PET-OMat-S (machine-learned potential) predicts that Ba1 Cu2 Se2 [Pnma, no. 62] has a cell volume V of 441.5 Å³ and a number of formula units Z of 4.